Task: estimate the r2SCAN result for Ir2Ni in P-3m1 (+0.75% biaxial strain in the (11-20) plane).
Answer: strain component in the direction normal to (11-20) -0.453 %

Q: What does PBEsol give for W2Ir3Co3 in P-6m2 (+0.75% biaxial strain in the (11-20) plane)?
A: The strain component in the direction normal to (11-20) is -0.501 %.